Calculated properties

We ran r2SCAN+rVV10 on 1T-HfS2 (P-3m1) and found that its unit cell volume (3 atoms) is 67.12 Å³. We ran r2SCAN on Ta3W (P4/mmm) and found that its unit cell volume (4 atoms) is 69.59 Å³. When Au3GaPd4 (I4/mmm, tetragonal) is calculated with r2SCAN, the unit cell volume is 252.8 Å³, the number of formula units Z is 2 and the volume per atom is 15.80 Å³. We ran PBE on sodium bromide (Pm-3m, cubic) and found that its unit cell volume (Z = 1) is 51.90 Å³. When La2O3SSr (R3m, rhombohedral) is calculated with r2SCAN, the unit cell volume (hexagonal axes) is 403.6 Å³ and the number of atoms in the cell is 21. When SSiTe (P2_1/c, monoclinic) is calculated with r2SCAN+D4, the unit cell volume (Z = 4) is 343.0 Å³. When Eu2HfO4 (I4/mmm, tetragonal) is calculated with r2SCAN+rVV10, the unit cell volume (Z = 2) is 207.6 Å³ and the volume per atom is 14.83 Å³. When HLa3Pb (Pm-3m, cubic) is calculated with r2SCAN, the unit cell volume is 134.7 Å³ and the number of formula units Z is 1. When Cl7FeS (P1, triclinic) is calculated with rev-vdW-DF2, the unit cell volume is 460.3 Å³ and the number of formula units Z is 2. When Nb3O10V (Pm, monoclinic) is calculated with r2SCAN+D3(BJ), the unit cell volume (14 atoms) is 170.4 Å³. We ran r2SCAN on Ge2Mn (I4/mcm, tetragonal) and found that its unit cell volume is 182.6 Å³ and its number of formula units Z is 4. When Cd3Hg3Be5ZnS12 (P31m) is calculated with MACE-MPA-0 (machine-learned potential), the unit cell volume (Z = 1) is 491.9 Å³ and the volume per atom is 20.50 Å³.